DFT results

| crystal | space group | theory | result |
|---|---|---|---|
| TiTaRh5Pt | Pmm2, no. 25 | BLYP | unit cell volume (Z = 1) 123.1 Å³ |
| SnSi4 | R3m | GFN1-xTB (tight binding) | unit cell volume (hexagonal axes) 710.8 Å³; number of atoms in the cell 30; volume per atom 23.69 Å³ |